Calculated properties

We ran r²SCAN on monoclinic Sc4Zn2Al5 (space group P2/m) and found that its cell volume (Z = 1) is 202.9 Å³. When Zr3PtPdNiAl3 (space group P-62m) is calculated with r²SCAN, the cell volume is 307.6 Å³ and the number of formula units Z is 2. When orthorhombic LaAg2Au2 (space group Immm) is calculated with mBEEF, the cell volume (10 atoms) is 215.0 Å³. When orthorhombic Pb2SbVO6 (space group Pmm2) is calculated with PET-OMat-S (machine-learned potential), the cell volume (10 atoms) is 134.9 Å³. We ran DFT-LDA on hexagonal Mg5In (space group P-62m) and found that its cell volume is 133.5 Å³ and its number of atoms in the cell is 6. We ran MACE-MPA-0 (machine-learned potential) on bcc Fe and found that its cell volume (2 atoms) is 23.80 Å³ and its volume per atom is 11.90 Å³. When K2PdF4 (space group I4/mmm) is calculated with MACE-MPA-0 (machine-learned potential), the cell volume is 249.9 Å³ and the number of formula units Z is 2. We ran r²SCAN on tetragonal NaSnTe2 (space group I4/mcm) and found that its cell volume (Z = 4) is 510.6 Å³. We ran SevenNet-0 (machine-learned potential) on Si5Ge3Sn2 (space group Cm) and found that its cell volume is 478.8 Å³ and its number of formula units Z is 2. We ran r²SCAN+rVV10 on orthorhombic Rb2I3Br3 (space group Pmc2_1) and found that its cell volume (32 atoms) is 1205 Å³ and its volume per atom is 37.67 Å³. We ran r²SCAN+rVV10 on triclinic SrZn(OH)4·H2O (space group P-1) and found that its cell volume is 251.7 Å³ and its number of atoms in the cell is 26. When chalcopyrite CuGaS2 is calculated with r²SCAN+rVV10+SOC, the cell volume is 294.0 Å³ and the number of atoms in the cell is 16. We ran r²SCAN on Re3C (space group R-3c) and found that its cell volume (hexagonal axes) is 301.0 Å³, its number of formula units Z is 6 and its volume per atom is 12.54 Å³. When orthorhombic Sc4AlN5 (space group Immm) is calculated with r²SCAN, the cell volume is 216.2 Å³, the number of formula units Z is 2 and the volume per atom is 10.81 Å³. We ran GGA-PBEsol on BaRu2Sb2 (space group I4/mmm) and found that its cell volume is 234.4 Å³ and its number of atoms in the cell is 10. When monoclinic In4PO4I (space group C2/m) is calculated with MACE-MPA-0 (machine-learned potential), the cell volume (Z = 2) is 391.6 Å³ and the volume per atom is 19.58 Å³. We ran HSE on Ga3AlP2Sb2 (space group P3m1) and found that its cell volume is 196.7 Å³ and its number of atoms in the cell is 8. When tetragonal CaThV2O8 (space group I-4m2) is calculated with r²SCAN+U, the cell volume (Z = 2) is 340.6 Å³. We ran rigid-ion Morse (force field) on Mg3ZnO4 (space group Pm-3m) and found that its cell volume is 75.28 Å³ and its number of atoms in the cell is 8. When monoclinic CsHSe3 (space group P2_1) is calculated with WC, the cell volume (10 atoms) is 297.8 Å³. When rhombohedral Mn2Pd4InAs (space group R-3m) is calculated with r²SCAN, the cell volume (hexagonal axes, Z = 3) is 377.9 Å³. When cubic MoO3 (space group I23) is calculated with r²SCAN+U, the cell volume is 427.5 Å³ and the number of formula units Z is 8. We ran BEEF-vdW on trigonal ZrNb3C2N2 (space group P3m1) and found that its cell volume is 93.51 Å³ and its number of formula units Z is 1. We ran GGA-PBEsol on monoclinic Mg2Si2SbPAs2 (space group C2) and found that its cell volume is 385.4 Å³ and its number of formula units Z is 2.